Computed values

formula & space group & functional & E$_{form}$ [eV atom⁻¹] \\
\hline
NaUF$_{6}$ & Fm-3m & DFT (r2SCAN) & -3.67 \\
Ni2PdCl6 & C2/m & r2SCAN+U & -0.88 \\